Computed values

| Compound | Space group | System | Method | Remark | Result | measured |
|---|---|---|---|---|---|---|
| rhombohedral perovskite LaNiO$_{3}$ | - | - | r2SCAN+U | - | interband ε$_{2}$ at 0.5 eV 5.9; interband ε$_{2}$ at 0.75 eV 5.6; interband ε$_{2}$ at 1 eV 8.1; interband ε$_{2}$ at 1.25 eV 8.3; interband ε$_{2}$ at 1.5 eV 5.4; interband ε$_{2}$ at 2 eV 3.3 | - |
| Be$_{4}$CdS$_{5}$ | P3m1, No. 156 | - | SevenNet-0 (machine-learned potential) | - | E$_{form}$ -0.89 eV/atom | - |
| ordered MgAl$_{1.5}$Ga$_{0.5}$O$_{4}$ | Cm, No. 8 | - | MACE-MPA-0+D3(BJ) (machine-learned potential) | - | shear sound speed (polycrystalline) 5.137 km/s; Debye temperature from elastic constants 822.9 K | - |
| ordered FeTe$_{0.5}$Se$_{0.5}$S | Pm, No. 6 | - | rMS-RPBEl | - | density of electronic states g(E) within roughly 0.2 eV on either side of the Fermi level 0.105 states/eV per atom | - |
| Mg2AuZn3 | Fmmm | neutral Au-on-Mg antisite (next to 2 Au, 2 Mg and 10 Zn), 36-atom cell, from the pure elements | MACE-MPA-0 (machine-learned potential) | - | defect formation enthalpy ΔH$_{f}$ 0.09 eV | - |
| CH/Mo$_{0.75}$W$_{0.25}$Se$_{2}$ bilayer | - | - | r2SCAN+rVV10 | - | adhesion energy 15.1 meV/Å^2; van der Waals gap 2.84 Å; interface dipole Δ -0.0850 eV | - |
| C19H14FNO2 | P-1 | - | r2SCAN+rVV10 | - | E$_{form}$ -0.14 eV/atom | - |
| Er$_{2}$Ni$_{2}$Sn | P4/mbm, No. 127 | - | r2SCAN | - | ρ$_{calc}$ 9.98 g/cc; E$_{hull}$ (compound itself excluded from the hull) 18 meV/atom; density of states at the Fermi level 0.54 per eV per atom | - |
| ordered Hg$_{0.75}$Cd$_{0.25}$Se | Pmn2$_{1}$, No. 31 | - | r2SCAN + spin-orbit coupling | The undoped crystal's own electrons and holes change the coefficient by 10 μV/K or more up to 10¹⁹ per cm³ at 300 K, up to 10²⁰ at 600 K and up to 10²⁰ at 900 K, and the second set's often at heavier doping and lower temperature too. Those values, of which some even have their sign reversed, hang on the gap, and on giving electrons and holes the same relaxation time. r2SCAN can close a real gap. HSE06 gives these bands a gap of 0.21 eV | relaxation-time-normalized electrical conductivity of the undoped crystal at 300 K 0.62 ×10¹⁸ per Ω m s; relaxation-time-normalized electrical conductivity of the undoped crystal at 600 K 1.6 ×10¹⁸ per Ω m s; relaxation-time-normalized electrical conductivity of the undoped crystal at 900 K 2.9 ×10¹⁸ per Ω m s | - |
| ordered Mg$_{1.5}$Zn$_{0.5}$In | P4/mmm, No. 123 | - | PET-OMat-S (machine-learned potential) | doubtful: it relaxed to a cell whose proportions differ from the given one's by over 8%; without LO-TO splitting | ω$_{max}$(Γ) 194 cm-1 | - |
| rock-salt magnesium selenide | - | V$_{Se}$ | DD-RSH-CAM | further charges may be stable | (2+/1+) thermodynamic transition level above the valence band edge 2.21 eV; (2+/1+) thermodynamic transition level below the conduction band edge 0.88 eV; (1+/0) thermodynamic transition level above the valence band edge 2.48 eV; (1+/0) thermodynamic transition level below the conduction band edge 0.61 eV | - |
| La$_{4}$FeGe | P-1, No. 2 | - | r2SCAN | - | shortest Fe–Fe bond length 2.30 Å; shortest La–Fe distance 2.74 Å; shortest La–Ge distance 3.14 Å | - |
| K$_{3}$NpTi$_{2}$Se$_{6}$ | C2/m, No. 12 | - | r2SCAN+rVV10 | - | magnitude of the Np spin magnetic moment with spin-orbit coupling 3.39 μB; magnitude of the Ti spin magnetic moment with spin-orbit coupling 0.98 μB; net spin moment μ$_{S}$ from a spin-orbit calculation 5.88 μB per formula unit | - |
| Ag$_{2}$Ni$_{3}$Cl$_{8}$ | C2/m, No. 12 | - | r2SCAN+U | - | volume per atom 21.4 Å^3/atom | - |
| Ga$_{2}$GeTe | I-42d, No. 122 | - | r2SCAN+rVV10 shifted to the HSE06 gap | - | n(0) 3.53; electronic dielectric constant 12.5; index of refraction n for 589 nm light 4.62; birefringence Δn at long wavelengths 0.023; Δn at 589 nm 0.096; direct absorption onset at α = 1 μm⁻¹ 1.23 eV | - |
| MgO | P42/mnm | - | r2SCAN | - | effective hole mass parallel to the ab plane 2.3 mₑ; hole effective mass along c 6.8 mₑ | - |
| CuB2O4 | I-42d | - | r2SCAN | - | ρ$_{calc}$ 4.01 g/cc; E$_{hull}$ (compound itself excluded from the hull) -49 meV/atom; cohesive energy of the solid 6.04 eV/atom | density 3.859 g/cm³ (tetragonal) |
| CrMoO$_{4}$ | I4$_{1}$md, No. 109 | - | HSE06 | - | electronic dielectric constant 6.43; refractive index n 2.54; birefringence magnitude 0.059; sub-gap reflectivity R 0.189; electronic polarisability 9.78 Å³ per formula unit | - |
| SrYMg$_{6}$ | Amm2, No. 38 | - | r2SCAN | - | shear modulus 11.8 GPa; tensile modulus 31.8 GPa; Poisson's ratio 0.35; ρ$_{calc}$ 2.46 g/cc; bulk modulus (K) 34.0 GPa; universal elastic anisotropy index 5.3 | - |
| IBr$_{3}$Cl$_{2}$ | C2/c, No. 15 | - | r2SCAN+rVV10 | - | average Bader volume of I 37.0 Å3; average Bader volume of Br 32.3 Å3; average Bader volume of Cl 29.6 Å3 | - |
| BaNbS$_{3}$ | Pm-3m, No. 221 | - | HISS | - | density of electronic states g(E) within roughly 0.2 eV on either side of the Fermi level 0.227 states/eV per atom | - |
| Ca$_{3}$MnO$_{4}$ | Pmmm, No. 47 | - | r2SCAN+U | - | highest spin moment in any atom-centred sphere 4.33 μB | - |
| HgP2 | Pna21 | - | PBEsol | - | calculated E$_{g}$ (direct) 1.322 eV | - |
| Ta$_{5}$Ru | C2/m, No. 12 | [010] axis strained uniaxially by +3% | PBEsol+DMFT | - | highest long-lived on-site d-electron moment in the paramagnetic (PM) phase 0.064 μB; largest unscreened (instantaneous) d-shell local moment 1.512 μB; quasi-particle mass in units of the bare band mass 1.020 | - |
| In$_{4}$CrCl$_{6}$ | P4/mnc, No. 128 | - | r2SCAN+U+rVV10 | - | ΔE$_{hull}$ 17 meV/atom; ρ$_{calc}$ 4.07 g/cc | - |
| Ir4Cu2B3 | Amm2 | - | r2SCAN | - | calculated band gap 0.00 eV | - |
| 8H-silicon carbide | - | (0001) biaxial strain, ε$_{∥}$ = +1%, ε$_{⊥}$ = 0 | PBEsol | - | strain energy 3.780 meV/atom; mean in-plane stress (negative in compression) 5.808 GPa | - |
| amorphous Co78Zr15B7 | - | - | r2SCAN | a learned potential made the glass | harmonic c$_{V}$ at 500 K 0.398 J/g·K; harmonic c$_{V}$ at 600 K 0.402 J/g·K | - |
| Hf$_{3}$SiO$_{8}$ | P-43m, No. 215 | - | r2SCAN | - | volume per atom 10.4 Å^3/atom | - |
| Ag$_{2}$CuAsO$_{4}$ | P1, No. 1 | Au$_{Ag}$ | the study of a defect (r2SCAN, against HSE06's band edges) | - | E$_{f}$(defect) at E$_{F}$ = (E$_{V}$ + E$_{C}$)/2 for the most favorable chemical potentials 1.29 eV | - |
| C16H12N2O4S | P-1 | - | r2SCAN+rVV10 | - | E$_{form}$ -0.19 eV/atom | - |
| Sr$_{3}$Cu$_{2}$Sn$_{7}$ | Cmmm, No. 65 | - | r2SCAN | - | average Bader volume of Sr 20.0 Å3; average Bader volume of Cu 18.5 Å3; average Bader volume of Sn 31.7 Å3 | - |